Within PBEsol, the LiFe2Mo3N6(101) surface in Cmcm is found to have a surface energy σ of 2.04 J m⁻².
Within r2SCAN, SrLaMgTaO6 in P2_1 (temperature: 300) is found to have a phonon thermal conductivity along the c axis at 300 K from r2SCAN Boltzmann transport calculations of 3.68 W/(m K).